Computed values

Calculations on KTaV2O8 [Pnma] with r²SCAN yield a hull distance of 0.0 meV/atom, an atomization energy per atom of 6.13 eV atom⁻¹, a crystal density of 4.10 g/cm³ and a spin-orbit-corrected formation energy per atom of -2.722 eV atom⁻¹.
With r²SCAN+U, we obtain for MoCeNaO<sub>4</sub> [Imma] a hull distance of 121 meV/atom and a crystal density of 5.12 g/cm³.
With r²SCAN, we obtain for CsRuAs<sub>2</sub>O<sub>8</sub> [P-3] a hull distance of 23 meV/atom, an atomization energy per atom of 4.31 eV atom⁻¹ and a crystal density of 4.24 g/cm³.
With r²SCAN, we obtain for K2SnSi3O9 [R3] a hull distance of 0.0 meV/atom, an atomization energy per atom of 5.66 eV atom⁻¹, a crystal density of 3.19 g/cm³ and a spin-orbit-corrected formation energy per atom of -2.686 eV atom⁻¹.
Calculations on Sr<sub>3</sub>P<sub>2</sub>O<sub>2</sub>S<sub>6</sub> [P-3m1] with r²SCAN yield a hull distance of 53 meV/atom, an atomization energy per atom of 4.54 eV atom⁻¹ and a crystal density of 3.10 g/cm³.
Calculations on TaRb<sub>3</sub>Po<sub>3</sub>Se [R3m] with r²SCAN+rVV10 (remark: One compound that might be among its lowest competing phases, Ta21Po13 (structure by analogy, space group P6mm, with 136 atoms in its primitive cell), went uncalculated, so the energy above the hull may be too low) yield a hull distance of 25 meV/atom.
With r²SCAN+rVV10, we obtain for Cs2LiInSb2 [Ibam] a hull distance of 0.0 meV/atom, an atomization energy per atom of 2.57 eV atom⁻¹, a crystal density of 4.82 g/cm³ and a spin-orbit-corrected formation energy per atom of -0.669 eV atom⁻¹.
With r²SCAN, we obtain for RuLuBa<sub>2</sub>O<sub>6</sub> [Fm-3m] a hull distance of 0.0 meV/atom, an atomization energy per atom of 5.94 eV atom⁻¹ and a crystal density of 7.56 g/cm³.
Calculations on PuInTl<sub>2</sub>Cl<sub>8</sub> [P2/m] with r²SCAN+rVV10 yield a hull distance of 91 meV/atom, an atomization energy per atom of 3.46 eV atom⁻¹, a crystal density of 4.72 g/cm³ and a spin-orbit-corrected formation energy per atom of -1.625 eV atom⁻¹.
Calculations on BaMnPtO6 [P312] with r²SCAN yield a hull distance of 79 meV/atom, an atomization energy per atom of 4.71 eV atom⁻¹, a crystal density of 6.19 g/cm³ and a spin-orbit-corrected formation energy per atom of -1.615 eV atom⁻¹.
Calculations on SnCaSe<sub>2</sub> [R-3m] with r²SCAN+rVV10 yield a hull distance of 73 meV/atom, an atomization energy per atom of 4.11 eV atom⁻¹, a crystal density of 4.91 g/cm³ and a spin-orbit-corrected formation energy per atom of -1.327 eV atom⁻¹.
With r²SCAN, we obtain for Sr2PO3N [Pnma] a hull distance of 0.0 meV/atom, an atomization energy per atom of 5.54 eV atom⁻¹ and a crystal density of 4.56 g/cm³.